Within DFT (r2SCAN), Pb2Ni3S2 (space group R-3m) is found to have an absorption cross section per unit volume of a small sphere in water from 400 to 700 nm of 15 μm²/μm³ and an absorption cross section per unit volume of a small sphere in water from 700 to 1350 nm of 5.9 μm²/μm³.